triclinic Zr$_{6}$NiY$_{17}$O$_{36}$ (space group P1) by DFT (r2SCAN) -> cell volume 867.6 Å³, number of formula units Z 1
Zr2CN (space group P-3m1) by DFT (LDA) -> cell volume 48.08 Å³, number of atoms in the cell 4, volume per atom 12.02 Å³
rhombohedral Hf$_{4}$InS$_{7}$ (space group R$\bar{3}$m) by r2SCAN+rVV10 -> cell volume (hexagonal axes, Z = 3) 780.5 Å³
tetragonal In$_{4}$Ba$_{9}$ (space group I4/m) by DFT (PBEsol) -> cell volume 1108 Å³, number of formula units Z 2
monoclinic ordered Zn$_{0.5}$Cd$_{0.5}$P$_{2}$ (space group Pc) by PET-OMat-S (machine-learned potential) -> cell volume 264.2 Å³, number of atoms in the cell 12, volume per atom 22.02 Å³
tetragonal NH$_{4}$ICl$_{2}$ (space group P$\bar{4}$2$_{1}$m) by r2SCAN+D4 -> cell volume (16 atoms) 295.8 Å³
HfTiTaPd (space group P4mm) by SevenNet-0 (machine-learned potential) (remark: doubtful: it relaxed to a cell whose proportions differ from the given one's by over 8%) -> cell volume 72.02 Å³, number of atoms in the cell 4
tetragonal Al$_{3}$CuNiPt (space group P4mm) by DFT (r2SCAN) -> cell volume (Z = 1) 78.20 Å³
orthorhombic lutetium monogermanide (space group Cmcm) by HSEsol+SOC -> cell volume (8 atoms) 164.5 Å³
B1 calcium polonide by DFT (r2SCAN) -> cell volume (8 atoms) 279.6 Å³
rhombohedral bismuth cobaltate (space group R3c) by DFT (LDA) -> cell volume (hexagonal axes, 30 atoms) 321.2 Å³
orthorhombic zirconium cobalt trihydride (space group Cmcm) by PET-OMat-S (machine-learned potential) -> cell volume 158.3 Å³, number of atoms in the cell 20, volume per atom 7.913 Å³